{"formula": "hexagonal InNi2", "xc": "LAK", "volume of the unit cell (6 atoms) [Å³]": 86.85, "volume per atom [Å³]": 14.47}
{"formula": "Be2ThH3", "sg": "No. 164", "xc": "DFT-r2SCAN", "unit-cell volume (6 atoms) [Å³]": 59.04}
{"formula": "LiRb5SbAs", "sg": "No. 160", "xc": "DFT-PBEsol", "unit-cell volume (hexagonal axes, 24 atoms) [Å³]": 919.0, "volume per atom [Å³]": 38.29}
{"formula": "Ni8Rh4W3Nb", "sg": "No. 139", "xc": "DFT-PBEsol", "conventional cell volume [Å³]": 400.1, "number of formula units Z": 2}
{"formula": "CdCs2Si", "sg": "No. 63", "xc": "PET-OMat-S (machine-learned potential)", "cell volume V [Å³]": 677.0, "number of formula units Z": 4, "volume per atom [Å³]": 42.32}
{"formula": "Hf3O", "sg": "No. 167", "xc": "DFT-r2SCAN", "unit-cell volume (hexagonal axes, 24 atoms) [Å³]": 411.4}
{"formula": "C2H6ON2", "sg": "No. 14", "xc": "r2SCAN+rVV10", "unit cell volume (Z = 4) [Å³]": 336.6}
{"formula": "SnPbTe2", "sg": "No. 166", "xc": "PBEsol+SOC", "unit cell volume (hexagonal axes, 12 atoms) [Å³]": 386.2}
{"formula": "Ir6RuLa12", "sg": "No. 148", "xc": "DFT-r2SCAN", "unit cell volume (hexagonal axes) [Å³]": 1732, "number of formula units Z": 3, "volume per atom [Å³]": 30.38}
{"formula": "CrTbSi3", "sg": "No. 65", "xc": "DFT-PBE", "unit cell volume [Å³]": 348.8, "number of atoms in the cell": 20}
{"formula": "chalcopyrite AlCuTe2", "xc": "PET-OMat-S (machine-learned potential)", "cell volume (Z = 4) [Å³]": 447.6, "volume per atom [Å³]": 27.98}
{"formula": "La2Te4O11", "sg": "No. 15", "xc": "DFT-r2SCAN", "volume of the conventional unit cell [Å³]": 1092, "number of formula units Z": 4}
{"formula": "VNb3O8", "sg": "No. 71", "xc": "SevenNet-0 (machine-learned potential)", "unit-cell volume [Å³]": 292.2, "number of formula units Z": 2}
{"formula": "Ni9Pt2Fe", "sg": "No. 65", "xc": "EAM (force field)", "unit-cell volume (24 atoms) [Å³]": 269.5}
{"formula": "Ga3PAs2", "sg": "Imm2", "xc": "DFT-PBE", "unit cell volume (Z = 2) [Å³]": 272.5}
{"formula": "Ru3Ta2La", "sg": "No. 123", "xc": "DFT-r2SCAN", "conventional cell volume (6 atoms) [Å³]": 107.5}
{"formula": "GaPdAl", "sg": "No. 187", "xc": "WC", "volume of the unit cell [Å³]": 45.93, "number of atoms in the cell": 3}
{"formula": "MgLiLa3Sr", "sg": "No. 139", "xc": "DFT-r2SCAN", "unit-cell volume (Z = 4) [Å³]": 867.2}
{"formula": "HgSnBi2", "sg": "Fm-3m", "xc": "DFT-PBEsol", "unit cell volume (Z = 4) [Å³]": 442.7, "volume per atom [Å³]": 27.67}
{"formula": "NiCuI4", "sg": "No. 5", "xc": "r2SCAN+U+rVV10", "volume of the conventional unit cell [Å³]": 410.0, "number of formula units Z": 2, "volume per atom [Å³]": 34.17}
{"formula": "Bi4Se3Te3", "sg": "R3m", "xc": "DFT (LDA)", "unit cell volume (hexagonal axes) [Å³]": 900.3, "number of formula units Z": 3}
{"formula": "sphalerite (ZnS)", "xc": "Stillinger-Weber (force field)", "volume of the conventional unit cell [Å³]": 158.0, "number of formula units Z": 4}
{"formula": "In4NiCuCa2", "sg": "No. 38", "xc": "MACE-MPA-0 (machine-learned potential)", "unit-cell volume [Å³]": 355.8, "number of formula units Z": 2}
{"formula": "B1 LaAs", "xc": "DFT-r2SCAN", "volume of the conventional unit cell [Å³]": 238.5, "number of formula units Z": 4, "volume per atom [Å³]": 29.82}
{"formula": "cubic double perovskite OsMgBa2O6", "xc": "DFT-r2SCAN", "unit-cell volume [Å³]": 526.0, "number of atoms in the cell": 40}
{"formula": "Sc2GeSiO7", "sg": "Cm", "xc": "MACE-MPA-0 (machine-learned potential)", "cell volume V [Å³]": 271.6, "number of atoms in the cell": 22, "volume per atom [Å³]": 12.35}
{"formula": "CrB-type MoB", "xc": "revTPSS", "conventional cell volume (8 atoms) [Å³]": 82.05, "volume per atom [Å³]": 10.26}
{"formula": "SiSn", "sg": "No. 8", "xc": "DFT-PBEsol", "volume of the unit cell [Å³]": 698.0, "number of atoms in the cell": 24}
{"formula": "Hf2Ge", "sg": "No. 140", "xc": "rev-vdW-DF2", "volume of the conventional unit cell (12 atoms) [Å³]": 228.6}
{"formula": "tetragonal FeTe", "sg": "P4/nmm", "xc": "r2SCAN+rVV10, at 300 K with vibrations", "cell volume V [Å³]": 102.1, "number of atoms in the cell": 4}
{"formula": "Zn4Au3CuLa2", "sg": "No. 115", "xc": "DFT-r2SCAN", "unit-cell volume (10 atoms) [Å³]": 201.3}
{"formula": "PbRh3Ge2", "sg": "No. 14", "xc": "DFT-PBEsol", "conventional cell volume [Å³]": 394.1, "number of atoms in the cell": 24}